Simulation summary

DFT (r2SCAN) predicts that Sr2YCu4O8 (space group No. 65) has a plasma frequency of 2.39 eV, a rms Fermi velocity of 4.03 ×10⁵ m/s, a resistivity times mean free path of 36.9 ×10⁻¹⁶ Ω m², a lowest plasma frequency of 0.71 eV, a highest plasma frequency of 3.90 eV and a resistivity times mean free path along best axis of 14.3 ×10⁻¹⁶ Ω m².

DFT (r2SCAN) predicts that Hf3Fe8In (space group No. 160) has a plasma frequency of 2.77 eV, a rms Fermi velocity of 2.58 ×10⁵ m/s, a resistivity times mean free path of 20.2 ×10⁻¹⁶ Ω m², a lowest plasma frequency of 2.76 eV, a highest plasma frequency of 2.77 eV and a resistivity times mean free path along best axis of 19.7 ×10⁻¹⁶ Ω m².

DFT (r2SCAN) gives Ta2Al3 (space group No. 12) a plasma frequency of 4.07 eV, a rms Fermi velocity of 5.15 ×10⁵ m/s, a resistivity times mean free path of 16.4 ×10⁻¹⁶ Ω m², a lowest plasma frequency of 3.06 eV, a highest plasma frequency of 4.57 eV and a resistivity times mean free path along best axis of 13.4 ×10⁻¹⁶ Ω m².

DFT (r2SCAN) gives Ti3Ir2Ge3 (space group No. 189) a plasma frequency of 3.46 eV, a rms Fermi velocity of 4.35 ×10⁵ m/s, a resistivity times mean free path of 20.6 ×10⁻¹⁶ Ω m², a lowest plasma frequency of 2.36 eV, a highest plasma frequency of 3.90 eV and a resistivity times mean free path along best axis of 18.5 ×10⁻¹⁶ Ω m².

DFT (r2SCAN) gives AgRhTeO6 (space group No. 163) a plasma frequency of 0.83 eV, a rms Fermi velocity of 0.94 ×10⁵ m/s, a resistivity times mean free path of 72.3 ×10⁻¹⁶ Ω m², a lowest plasma frequency of 0.83 eV, a highest plasma frequency of 0.85 eV and a resistivity times mean free path along best axis of 71.6 ×10⁻¹⁶ Ω m².

DFT (r2SCAN) gives CaYSc2S4 (space group No. 10) a plasma frequency of 4.69 eV, a rms Fermi velocity of 6.03 ×10⁵ m/s, a resistivity times mean free path of 14.4 ×10⁻¹⁶ Ω m², a lowest plasma frequency of 4.51 eV, a highest plasma frequency of 4.94 eV and a resistivity times mean free path along best axis of 13.3 ×10⁻¹⁶ Ω m².

DFT (r2SCAN) gives FeCu3 (space group No. 123) a plasma frequency of 5.32 eV, a rms Fermi velocity of 5.34 ×10⁵ m/s, a resistivity times mean free path of 9.87 ×10⁻¹⁶ Ω m², a lowest plasma frequency of 4.56 eV, a highest plasma frequency of 5.66 eV and a resistivity times mean free path along best axis of 8.48 ×10⁻¹⁶ Ω m².

DFT (r2SCAN) gives SrGa2Sn (space group No. 62) a plasma frequency of 2.68 eV, a rms Fermi velocity of 5.16 ×10⁵ m/s, a resistivity times mean free path of 39.7 ×10⁻¹⁶ Ω m², a lowest plasma frequency of 1.63 eV, a highest plasma frequency of 3.98 eV and a resistivity times mean free path along best axis of 20.3 ×10⁻¹⁶ Ω m².

DFT (r2SCAN) predicts that Zr4Cr4MnFe3 (space group No. 38) has a plasma frequency of 1.94 eV, a rms Fermi velocity of 1.91 ×10⁵ m/s, a resistivity times mean free path of 27.1 ×10⁻¹⁶ Ω m², a lowest plasma frequency of 1.32 eV, a highest plasma frequency of 2.30 eV and a resistivity times mean free path along best axis of 19.9 ×10⁻¹⁶ Ω m².

DFT (r2SCAN) predicts that Sr2MgZn3Al4 (space group No. 115) has a plasma frequency of 5.28 eV, a rms Fermi velocity of 7.59 ×10⁵ m/s, a resistivity times mean free path of 14.0 ×10⁻¹⁶ Ω m², a lowest plasma frequency of 4.77 eV, a highest plasma frequency of 5.52 eV and a resistivity times mean free path along best axis of 12.5 ×10⁻¹⁶ Ω m².

DFT (r2SCAN) gives Hf2Pt9Al (space group No. 123) a plasma frequency of 2.80 eV, a rms Fermi velocity of 3.81 ×10⁵ m/s, a resistivity times mean free path of 27.0 ×10⁻¹⁶ Ω m², a lowest plasma frequency of 2.41 eV, a highest plasma frequency of 2.98 eV and a resistivity times mean free path along best axis of 24.3 ×10⁻¹⁶ Ω m².

DFT (r2SCAN) predicts that Co2Ni2Pt7 (space group No. 2) has a plasma frequency of 4.12 eV, a rms Fermi velocity of 3.40 ×10⁵ m/s, a resistivity times mean free path of 12.1 ×10⁻¹⁶ Ω m², a lowest plasma frequency of 3.73 eV, a highest plasma frequency of 4.54 eV and a resistivity times mean free path along best axis of 10.9 ×10⁻¹⁶ Ω m².